Computed values

* BaAgSn intermetallic [Imm2]: r²SCAN elastic constant (C44) 23.9 GPa, elastic constant (C55) 32.4 GPa, elastic constant (C66) 20.6 GPa
* Ca₂NiOsO₆ (calcium nickel osmium oxide) [P2₁/c]: r²SCAN bulk modulus 160 GPa